[a photodiode's simulation (drift-diffusion, with HSE06's gap and AMSET on r2SCAN's bands)] orthorhombic BaZn2(BO3)2 (space group P212121), wavelength: 193, thickness: 1000, diameter: 30, bias: 2, gap: HSE06, bands: semilocal: PD bandwidth = 3.621 GHz, photodiode quantum efficiency (QE) at 193 nm = 100 %, bandwidth-efficiency product = 3.62 GHz, photodiode saturation current density = 267.0 A/cm²